DFT results

| Formula | Symmetry | Functional | Remark | Result |
|---|---|---|---|---|
| ScZr₆Rh₂ | C2/m | DFT-r2SCAN | metallic, and in good metals electrons carry most of the heat | Pugh's ductility index (B/G) 2.19; longitudinal acoustic velocity 4.74 km/s; sound velocity vT (shear mode) 2.53 km/s; average acoustic velocity 2.83 km/s; Debye temperature (ΘD) 307 K; glass limit of κ_lat 0.73 W/m·K |
| Li₃Cr₂TiO₆ | P1̄ | r²SCAN+U | - | minimum titanium–oxygen bond distance d_min 1.99 Å; minimum chromium–oxygen bond distance d_min 2.00 Å; minimum lithium–oxygen bond distance d_min 2.04 Å |
| C20H20CoN2O8 | P-1 | r²SCAN+rVV10 shifted to the HSE06 gap | - | theoretical absorption onset energy minus bandgap 0.02 eV; photon energy hν at the 10 per micron onset of direct absorption 2.79 eV; α_dir(589 nm) 0.00 per μm; ideal solar cell efficiency for a 0.5 μm thick absorber with direct absorption only 7.9 % |
| La2Ga6Sn | P-3m1 | DFT-r2SCAN | - | N(EF) 0.37 per eV per atom |